First-principles data

Crystal; Symmetry; Theory; G0W0 electron lifetime at 2 eV [fs]; λ_IMFP of electrons at an energy of 2 eV (G0W0) [nm]; λ_IMFP of electrons at an energy of 5 eV (G0W0) [nm]; G0W0 hole lifetime at 2 eV [fs]; Hole IMFP at 2 eV (G0W0) [nm]
In3 S2 Te2; C2/m; G₀W₀@r²SCAN; 4.4; 2.1; 1.3; 7.2; 2.87
Ca1 Ge1 Pt3; P4mm; G₀W₀@r²SCAN; 9.0; 5.5; 1.2; 11.6; 2.0
As2 Ge1 Sn2; R-3m; G₀W₀@r²SCAN; 12.6; 18.5; 3.3; 11.1; 9.9
TaMo; Imma; G₀W₀@r²SCAN; 15.8; 9.3; 1.0; 6.4; 2.2
Te3 Zr2; R-3; G₀W₀@r²SCAN; 2.7; 0.5; 0.9; 9.0; 3.4